{"compound": "Zr2Pt2Se7Te", "space_group": "P3m1", "method": "r2SCAN+D3(BJ)", "remark": "without LO-TO splitting", "top zone-centre optical mode [1/cm]": 264}
{"compound": "tetragonal Ba₃SiO₅(110) on monoclinic Y₂MoO₆(100)", "method": "r2SCAN+rVV10 with HSE06 band edges", "valence band offset ΔEv (positive if lower in Y₂MoO₆) [eV]": 0.75, "conduction band offset ΔEc (positive if lower in Y₂MoO₆) [eV]": 2.36}
{"compound": "Rb6IF12", "space_group": "R-3", "method": "r2SCAN meta-GGA", "EFG tensor eigenvalue Vzz for Rb [×10²¹ V/m²]": -6.25, "rubidium electric field gradient (EFG) asymmetry parameter": 0.59, "magnitude of e²qQ/h at the Rb site [MHz]": 20.2, "Rb NQR frequency ν_NQR (highest line) [MHz]": 10.7, "EFG tensor eigenvalue Vzz for I [×10²¹ V/m²]": -0.065, "iodine electric field gradient (EFG) asymmetry parameter": 0.00}
{"compound": "cubic Y₂O₃(110) covered by orthorhombic CdP₂(100)", "method": "r2SCAN+rVV10", "work of separation W_sep [J/m2]": 1.02, "shortest interatomic distance across the interface [angstrom]": 2.24, "interface dipole [eV]": 1.47}
{"compound": "ScNi₂B (scandium nickel boride)", "space_group": "P6₂22, #180", "method": "r2SCAN meta-GGA", "EFG tensor eigenvalue Vzz for Sc [×10²¹ V/m²]": -1.79, "scandium electric field gradient (EFG) asymmetry parameter": 0.72, "magnitude of e²qQ/h at the Sc site [MHz]": 9.53, "Sc NQR frequency ν_NQR (highest line) [MHz]": 1.93, "EFG tensor eigenvalue Vzz for Ni [×10²¹ V/m²]": 1.08, "nickel electric field gradient (EFG) asymmetry parameter": 0.88}
{"compound": "Ca₃Ir₄Sn₁₃ intermetallic", "space_group": "Pm3̄n, #223", "method": "r2SCAN meta-GGA", "mean atoms-in-molecules (AIM) basin volume for Ca [Å^3]": 14.3, "mean atoms-in-molecules (AIM) basin volume for Ir [Å^3]": 25.1, "mean atoms-in-molecules (AIM) basin volume for Sn [Å^3]": 24.8}
{"compound": "rhombohedral CuAlO₂(011̄2) covered by bcc Cr(100)", "method": "r2SCAN+rVV10", "shortest interatomic distance across the interface [angstrom]": 1.98, "interface dipole [eV]": 0.38}
{"compound": "NiNb₃S₆ (nickel niobium sulfide)", "space_group": "P6₃22, #182", "method": "r2SCAN+DMFT at 600 K with a fixed double counting, paramagnetic", "energy gap from paramagnetic DMFT [eV]": 0.0, "largest unscreened (instantaneous) local moment along one axis within DMFT [Bohr magnetons]": 1.67, "maximum persistent local magnetic moment along one axis in the paramagnetic state (DMFT) [Bohr magnetons]": 0.57, "experiment": "band gap = 0 eV (metallic, no gap)"}
{"compound": "CaCoPoO₅", "space_group": "C2/c, #15", "method": "r2SCAN+U shifted to the HSE06 gap", "theoretical offset of the absorption onset above the band gap [eV]": 0.47, "direct absorption edge (α = 10 μm⁻¹) [eV]": 1.95, "α_dir(589 nm) [per μm]": 18, "ideal solar cell efficiency η (thickness L = 0.5 μm, direct absorption) [%]": 22.2}
{"compound": "Sr₂RhPd₃Bi₄ intermetallic", "space_group": "P4̄m2, #115", "method": "r2SCAN+rVV10", "closest Pd–Bi contact distance [angstrom]": 2.68, "closest Rh–Bi contact distance [angstrom]": 2.73, "closest Sr–Rh contact distance [angstrom]": 3.53}
{"compound": "perovskite SrUO₃", "method": "r2SCAN+U", "U 6d orbital occupancy per atom": 1.5, "occupied U 6d band center relative to the valence band maximum [eV]": -5.26, "U 5f orbital occupancy per atom": 2.8, "occupied U 5f band center relative to the valence band maximum [eV]": -1.54, "O 2p orbital occupancy per atom": 4.9, "occupied O 2p band center relative to the valence band maximum [eV]": -4.43}
{"compound": "Rb2Te3", "space_group": "Pnma", "system": "Br on Te's site, site 4c at 0.01 0.25 0.7", "method": "r2SCAN+rVV10 with HSE06 band edges", "trap level Et − Ev (+/0) [eV]": 0.58, "trap depth Ec − Et (+/0) [eV]": 0.80, "trap level Et − Ev (0/−) [eV]": 0.64, "trap depth Ec − Et (0/−) [eV]": 0.75}